Bi2S2Se in R-3m, No. 166; rVV10; unit cell volume (hexagonal axes): 418.6 Å³; number of atoms in the cell: 15; volume per atom: 27.91 Å³
RhGeS in P21/c; GGA-PBE; unit cell volume (Z = 4): 201.8 Å³; volume per atom: 16.82 Å³
InGaNAs in R3m, No. 160; r2SCAN meta-GGA; unit cell volume (hexagonal axes, 24 atoms): 459.3 Å³
Ge3SiO8 in Cmmm, No. 65; PET-OMat-S (machine-learned potential); unit cell volume: 223.4 Å³; number of formula units Z: 2; volume per atom: 9.309 Å³
InGa2AlN2P2 in Pm, No. 6; r2SCAN meta-GGA; unit cell volume: 266.6 Å³; number of formula units Z: 2
MnFe3 in I4/mmm, No. 139; PET-OMat-S (machine-learned potential); unit cell volume (8 atoms): 89.90 Å³
BaWP3 in C2/m, No. 12; GGA-PBEsol; unit cell volume: 492.0 Å³; number of atoms in the cell: 20
BiSb3O8 in C2, No. 5; MS1; unit cell volume (24 atoms): 318.0 Å³; volume per atom: 13.25 Å³
In2Sc3N5 in C2/m; LC-ωPBE; unit cell volume: 231.4 Å³; number of formula units Z: 2
Ti4PtNi3Si4 in Pm; r2SCAN meta-GGA; unit cell volume: 161.0 Å³; number of atoms in the cell: 12
Magnéli phase V5O9 in P-1; rVV10; unit cell volume: 287.8 Å³; number of atoms in the cell: 28; volume per atom: 10.28 Å³
Y3C2 in C2/m, No. 12; HISS; unit cell volume: 215.1 Å³; number of formula units Z: 2
Sn6H18F2N2Pd in C2/m, No. 12; rVV10; unit cell volume (Z = 2): 878.1 Å³
Cd2HgBe2S5 in R3m, No. 160; r2SCAN meta-GGA; unit cell volume (hexagonal axes): 624.1 Å³; number of formula units Z: 3; volume per atom: 20.80 Å³
BaYAuTe3 in P21/m, No. 11; PET-OMAD-S (machine-learned potential); unit cell volume (Z = 2): 382.4 Å³
HfGaSn in Cmcm, No. 63; r2SCAN meta-GGA; unit cell volume: 241.3 Å³; number of atoms in the cell: 12
Zr3TaN2 in Cmcm, No. 63; r2SCAN meta-GGA; unit cell volume: 368.4 Å³; number of atoms in the cell: 24
cubic lanthanum aluminate; SevenNet-l3i5 (machine-learned potential); unit cell volume: 55.35 Å³; number of formula units Z: 1
Y4Sn3Si5 in C2; optPBE-vdW; unit cell volume (24 atoms): 564.3 Å³
B2 ScCu in Pm-3m; GGA-PBEsol; unit cell volume: 33.15 Å³; number of formula units Z: 1
Ba2MgAs2 in P21/c, No. 14; r²SCAN+rVV10; unit cell volume: 634.8 Å³; number of formula units Z: 4
YInGa4N6 in Cm, No. 8; GGA-PBEsol; unit cell volume: 308.3 Å³; number of formula units Z: 2
NaLuTe2 in R-3m, No. 166; MACE-MPA-0 (machine-learned potential); unit cell volume (hexagonal axes): 373.7 Å³; number of atoms in the cell: 12; volume per atom: 31.14 Å³
Cu2InGaSeS3 in Cm, No. 8; PET-OMat-S (machine-learned potential); unit cell volume (16 atoms): 338.8 Å³